Simulation summary

Formula  Space group  Method  Result
CsPbCl3  #62  PET-OMAD-S+D3(BJ) (machine-learned potential)  cell volume 611.0 Å³; number of atoms in the cell 20
cubic double perovskite Ba2ScTaO6  -  r²SCAN  unit-cell volume 558.8 Å³; number of formula units Z 4; volume per atom 13.97 Å³
Cu3BiTe4  #12  PBEsol  conventional cell volume (16 atoms) 380.8 Å³; volume per atom 23.80 Å³
Lu2MgPtO6  #14  r²SCAN  unit cell volume 223.0 Å³; number of formula units Z 2
KAlTe2  #15  r²SCAN  unit cell volume (Z = 4) 595.9 Å³
SbH  #11  LDA  conventional cell volume (Z = 2) 75.16 Å³
Sr24Hf5WO36  #147  r2SCAN0  unit cell volume (Z = 1) 1016 Å³
γ-TiAl  -  LDA  cell volume 30.71 Å³; number of formula units Z 1
Cu3Ni  #221  r²SCAN  unit cell volume 44.63 Å³; number of formula units Z 1
ZrTa2Ge2Si4  #21  MACE-MPA-0 (machine-learned potential)  unit cell volume (18 atoms) 280.1 Å³
HfSnC6  #186  r²SCAN  volume of the conventional unit cell 297.4 Å³; number of atoms in the cell 16
TiRuTe  #216  r²SCAN  cell volume V (Z = 4) 227.3 Å³
Nb2CrMn3Ru6  C2/m  PBEsol  volume of the unit cell (24 atoms) 331.2 Å³
CaAg5In  #119  r²SCAN  cell volume V 282.5 Å³; number of atoms in the cell 14
LaNiZn  #12  r²SCAN  unit cell volume 244.4 Å³; number of formula units Z 4
Co3Be3BP2  #189  r²SCAN  conventional cell volume 82.17 Å³; number of formula units Z 1
Sc2Ti11Mo8Pt3B24  #47  r²SCAN  unit cell volume (48 atoms) 501.1 Å³
In2AlP3  Cmc21  PBEsol  cell volume V (24 atoms) 566.2 Å³; volume per atom 23.59 Å³
GaAl3As4  #215  r²SCAN  unit cell volume (8 atoms) 182.9 Å³
Mg2CdZnSe4  #6  PET-OMat-S (machine-learned potential)  unit cell volume (8 atoms) 214.5 Å³; volume per atom 26.81 Å³
MnBiS2Cl  #12  SevenNet-0 (machine-learned potential)  cell volume 457.1 Å³; number of atoms in the cell 20
fluorite CdF2  Fm-3m  SevenNet-0 (machine-learned potential)  volume of the unit cell (12 atoms) 164.9 Å³; volume per atom 13.74 Å³
Sr4IrAu  #123  r²SCAN  volume of the conventional unit cell (Z = 1) 203.1 Å³
Ti2N2S  #164  PBEsol  volume of the unit cell 59.17 Å³; number of atoms in the cell 5
ScInN2  #115  PBEsol  volume of the conventional unit cell 59.02 Å³; number of formula units Z 1
Mg7CrTa16O48  #69  PBEsol  cell volume V 3272 Å³; number of formula units Z 4; volume per atom 11.36 Å³
LuScTe2  P-3m1  r²SCAN  cell volume 423.2 Å³; number of atoms in the cell 16
C4H11NO2Te  #31  rVV10  cell volume V 348.4 Å³; number of formula units Z 2; volume per atom 9.168 Å³
MgMnSe2  #166  r²SCAN  unit cell volume (hexagonal axes) 244.8 Å³; number of formula units Z 3; volume per atom 20.40 Å³
Ga2In2AsSb3  #6  MACE-MPA-0 (machine-learned potential)  conventional cell volume 252.0 Å³; number of formula units Z 1
Ba3Ca  P4/mmm  PBEsol  unit-cell volume 213.8 Å³; number of formula units Z 1; volume per atom 53.45 Å³
In3NAs2  #156  HSE06  unit-cell volume (12 atoms) 285.0 Å³